Simulation summary

[r2SCAN] Pd12Ti3Mg in P4/mmm: spectral extent of optical hyperbolicity = 0.00 eV, avg. Im ε_inter for λ from 800 to 2500 nm = 27
[MS2] VMgN2 in P63/mmc: atomic volume = 9.1 A^3/atom